Simulation summary

r²SCAN+rVV10 run on KZnSnTe₃ (P2₁/m) finished: DOS at the Fermi level (SOC included) = 0.32 per eV per atom